* Ti₆CO₂ (#162): PBEsol magnetic moment per atom 0.0 μB/atom
* C12H11BrN2O2S (P-1): r2SCAN+rVV10 me* 8.40 m₀
* GaZn₆Cu (#123): r²SCAN density of electronic states at εF 0.28 per eV per atom
* BiAsSe (#62): r2SCAN+rVV10 lattice vibrational free energy at 50 K 20 meV/atom, lattice vibrational free energy at 100 K 13 meV/atom, lattice vibrational free energy at 200 K -15 meV/atom, lattice vibrational free energy at 298 K -55 meV/atom, lattice vibrational free energy at 600 K -220 meV/atom, lattice vibrational free energy at 1000 K -500 meV/atom
* Th₂CeSr₃As₆ (#12): r2SCAN+rVV10 energy separation ΔE to the next valence band 0.00 eV
* ReSnS₂Se₂ (#187): r2SCAN+rVV10 (remark: without LO-TO splitting) highest phonon wavenumber at q = 0 (without LO–TO splitting) 358 1/cm
* AuAg4In (Cmmm): PBEsol bulk modulus 117 GPa
* amorphous Si92B8 oxide: r2SCAN+rVV10 (remark: a learned potential made the glass) mass density (ρ) 2.164 g cm⁻³, modulus of elasticity 62.853 GPa, average cation coordination number 3.917, bond length averaged over all bonds 1.603 Å, formation energy per atom -2.947 eV atom⁻¹
* cubic CaTiO3 (Pm-3m): r²SCAN (remark: has imaginary modes) most negative vibrational frequency of the lattice -208 1/cm, largest phonon frequency in the Brillouin zone 902 1/cm, highest LO phonon frequency at Γ 844 1/cm
* RuMn₅ (#65): r²SCAN single-crystal elastic constant C11 173 GPa, single-crystal elastic constant C12 99.6 GPa, single-crystal elastic constant C13 41.8 GPa, single-crystal elastic constant C22 116 GPa, single-crystal elastic constant C23 101 GPa, single-crystal elastic constant C33 172 GPa
* IrYF₇ (#14): r²SCAN electron density-of-states effective mass 32 m₀, effective density of states in the conduction band at room temperature 4.4e+21 per cm³, energy difference from the first conduction band to the next with the same spin 0.00 eV, valence-band hole effective mass 44 m₀, DOS effective mass m*_DOS (holes) 29 m₀, hole effective density of states (Nv) at room temperature 4e+21 per cm³
* AgMg2InSe4 (I-42m), neutral Ag vacancy, Ag-rich: r2SCAN+rVV10 formation energy without structural relaxation 1.63 eV
* amorphous In50Si30Zn20 oxide: r2SCAN+rVV10 (remark: a learned potential made the glass) isochoric specific heat capacity from harmonic phonons at 500 K 0.532 J/(g K), isochoric specific heat capacity from harmonic phonons at 600 K 0.553 J/(g K)
* CaTa2O4 (Pbcm): r²SCAN (remark: no self-trapped carrier was found) electron self-trapping energy 0.00 eV
* InSbS₃ (#12), biaxially strained by -0.5% in the (100) plane: r2SCAN+D3(BJ) (remark: without LO-TO splitting) highest phonon wavenumber at q = 0 (without LO–TO splitting) 324 1/cm
* (101̄) Zr₉S₂ surface (#14): PBEsol work function 3.5 eV
* Au₁₂Pd₃V (#123): r²SCAN mean atomic volume 17 Å3/atom
* CoHfAs (#62): HSE06 with spin–orbit coupling intrinsic electrical conductivity divided by the relaxation time at room temperature 13 ×10¹⁸ per Ω m s, intrinsic electrical conductivity divided by the relaxation time at 600 K 18 ×10¹⁸ per Ω m s, intrinsic electrical conductivity divided by the relaxation time at 900 K 25 ×10¹⁸ per Ω m s
* CsRbK2V2O7 (C2/m): r2SCAN shifted to the HSE06 gap refractive index in the long-wavelength limit 1.75, electronic part of the relative permittivity (εel) 3.08, n(589 nm) 1.79, birefringence in the long-wavelength limit 0.092, optical anisotropy Δn (589 nm) 0.098, V-number 30
* CoPt3 (Pm-3m), Al substituting for Co, 1 in 8: PBEsol DOS near EF (about ±0.4 eV) 1.268 states/eV per atom, spin polarisation in the vicinity of the Fermi level -41.59 %, M_tot per cell 18.99 μ_B, maximum local spin moment 1.914 μ_B
* In4Hf3O12 (P1): MACE-MPA-0 (machine-learned potential) mean atomic volume 13 Å3/atom
* CoZnSi₂O₆ (#15), T = 600 K: r2SCAN+U median free path ℓ of the phonons that carry heat 12 nm, median group velocity of heat-carrying phonons 3.3 km s⁻¹, median τ of heat-carrying phonons 3.2 ps
* KAsF₄ (#5): LDA average ε∞ 2.236, n∞ (orientational average) 1.495
* NaSr3NbO6 (R-3c), at 300 K: r²SCAN κ_lat (a axis) 3.8 W/(m·K), LTC along the b-axis 3.8 W/(m·K), phonon thermal conductivity parallel to c 4.1 W/(m·K)